Within DFT-r2SCAN, Pd2CuAu3In3 [P-62m] is found to have a resistivity times mean free path along worst axis of 12.7 ×10⁻¹⁶ Ω m².
Within r2SCAN+rVV10, CoGeTe3 [R-3] is found to have a rms displacement along one axis at 0 K (Co) of 0.041 Å, a rms displacement along one axis at 0 K (Ge) of 0.045 Å and a rms displacement along one axis at 0 K (Te) of 0.038 Å.